First-principles data

Cr2 Ge1 Mo1 (Ama2, no. 40), (010) biaxial strain, ε = -1%
functional: r2SCAN
longest Mo bond length in the first coordination shell: 2.902 angstrom
ε_zz (z normal to the (010) plane): 0.798 %